First-principles data

Q: What does DFT (r2SCAN) give for ScPdB (space group #189)?
A: The unit cell volume (Z = 6) is 242.3 Å³.

Task: estimate the DFT (r2SCAN) result for SrCa2Al6C6 (space group P-31m).
Answer: unit cell volume (15 atoms) 200.7 Å³

Task: estimate the DFT (r2SCAN) result for GeBi2S2Te2 (space group #119).
Answer: unit-cell volume (14 atoms) 418.6 Å³ and volume per atom 29.90 Å³

Task: estimate the DFT (r2SCAN) result for LaAu (space group #166).
Answer: unit cell volume (hexagonal axes) 179.1 Å³, number of atoms in the cell 6 and volume per atom 29.86 Å³

Task: estimate the DFT (r2SCAN) result for SrCu3O4 (space group P4/mmm).
Answer: unit cell volume (8 atoms) 106.6 Å³

Task: estimate the DFT (r2SCAN) result for TlSc2InTe3Se (space group #160).
Answer: volume of the conventional unit cell (hexagonal axes) 717.1 Å³ and number of atoms in the cell 24

Task: estimate the DFT (PBE) result for AgSbZr2O6 (space group P4/mmm).
Answer: volume of the unit cell 139.6 Å³ and number of atoms in the cell 10

Task: estimate the DFT (r2SCAN) result for CoPtAl2 (space group #225).
Answer: unit cell volume 210.0 Å³ and number of formula units Z 4

Q: What does DFT (PBE) give for NiAs-type VP?
A: The unit cell volume is 53.43 Å³ and the number of formula units Z is 2.

Task: estimate the BEEF-vdW result for Ba4Pd4Li3AuZn4 (space group #160).
Answer: conventional cell volume (hexagonal axes, Z = 3) 1230 Å³ and volume per atom 25.62 Å³

Task: estimate the DFT (r2SCAN) result for HfCoSi2 (space group #47).
Answer: conventional cell volume 55.00 Å³ and number of atoms in the cell 4

Q: What does hybrid DFT (HSE06) give for CsSc3Ta2W2O16 (space group #13)?
A: The cell volume (Z = 2) is 620.6 Å³.

Q: What does PET-OMat-S+D3(BJ) (machine-learned potential) give for CdN3 (space group #14) (remark: doubtful: it relaxed to a cell whose proportions differ from the given one's by over 8%)?
A: The conventional cell volume (16 atoms) is 239.4 Å³ and the volume per atom is 14.96 Å³.

Q: What does PBE+D3 give for Cs2W3O9(TeO3) (space group #173)?
A: The unit-cell volume (36 atoms) is 590.4 Å³.

Q: What does DFT (r2SCAN) give for La4Pt2Cu5Ag (space group #42)?
A: The unit cell volume is 1043 Å³, the number of formula units Z is 4 and the volume per atom is 21.73 Å³.

Task: estimate the r²SCAN+SOC result for CaPtGa2 (space group #63).
Answer: unit cell volume 305.5 Å³, number of atoms in the cell 16 and volume per atom 19.09 Å³

Q: What does vdW-DF-cx give for farringtonite (Mg3(PO4)2)?
A: The cell volume is 321.4 Å³, the number of formula units Z is 2 and the volume per atom is 12.36 Å³.

Task: estimate the rSCAN result for InAlP2 (space group #156).
Answer: conventional cell volume 365.9 Å³ and number of formula units Z 4

Q: What does PBE+D3(BJ) give for Cd2BiCl (space group #160)?
A: The unit-cell volume (hexagonal axes) is 410.9 Å³, the number of formula units Z is 3 and the volume per atom is 34.24 Å³.

Task: estimate the r²SCAN+U result for W2MoO6 (space group #136).
Answer: unit cell volume (18 atoms) 211.0 Å³

Task: estimate the DFT (r2SCAN) result for PtSi2 (space group #58).
Answer: volume of the unit cell (Z = 2) 95.83 Å³ and volume per atom 15.97 Å³

Task: estimate the r²SCAN-L result for NbMo7 (space group #229).
Answer: unit cell volume (16 atoms) 256.9 Å³ and volume per atom 16.06 Å³

Q: What does DFT (r2SCAN) give for HgZrV2O8 (space group #82)?
A: The volume of the unit cell (Z = 2) is 272.2 Å³.

Q: What does DFT (PBE) give for Pd (space group #225)?
A: The unit cell volume is 61.25 Å³ and the number of atoms in the cell is 4.